1. YZr3Ir2 in Pmc21: r²SCAN rigidity modulus 33 GPa, E 90 GPa